Task: estimate the r2SCAN+rVV10 result for RhSeF [C2/m] (at 300 K).
Answer: cubic anharmonic force as a percentage of the harmonic force at classical thermal displacements 16, percent 4-phonon contribution to τ⁻¹ of heat-carrying phonons 5 and percent of lattice heat conduction due to interband phonon tunneling 1

Q: What does r2SCAN+U give for congolite (iron chlorine boracite) (evaluated at temperature T = 300 K)?
A: The a-axis lattice thermal conductivity is 9.2 W m-1 K-1, the κ<sub>lat</sub> (b axis) is 9.2 W m-1 K-1 and the κ<sub>L</sub>,c is 11 W m-1 K-1.

Task: estimate the r2SCAN result for Zn<sub>3</sub>RhSr<sub>3</sub> [C2/m].
Answer: average Bader charge of Sr 1.26 e, average Bader charge of Rh -1.39 e and average Bader charge of Zn -0.79 e

Task: estimate the r2SCAN result for TaInSr<sub>2</sub>O<sub>6</sub> [C2/m].
Answer: electron effective mass m* 0.67 m_0